Calculated properties

SrCdOS in P63mc, at 300 K
functional: DFT-r2SCAN
phonon thermal conductivity: 4.7 W/(m K)
lattice thermal conductivity without isotope scattering: 4.8 W/(m K)
κph with boundary scattering for 100 nm grains: 3.2 W/(m K)
phonon thermal diffusivity: 2.7 mm²/s
volumetric specific heat at constant volume: 1.73 MJ/(m³ K)
heat-capacity-weighted anharmonic linewidth (% of frequency): 2.5

Tl2CdSnTe4 in I-42m
functional: r²SCAN+rVV10
elastic constant C11: 39.7 GPa
elastic constant C12: 18.4 GPa
elastic constant C13: 16.8 GPa
elastic constant C33: 59.8 GPa
elastic constant C44: 15.7 GPa
elastic constant C66: 14.9 GPa

Ba2Ir3O9 in I23, (111) surface plane, 3 O (out of BaO3) termination above 3 O
functional: DFT-r2SCAN
electron work function: 5.43 eV

Pd3Te8 in R-3
functional: r²SCAN+rVV10
orbital-resolved DOS at EF for Pd 4d (eV⁻¹ per Pd atom): 0.34
orbital-resolved DOS at EF for Te 5s (eV⁻¹ per Te atom): 0.029
orbital-resolved DOS at EF for Te 5p (eV⁻¹ per Te atom): 0.46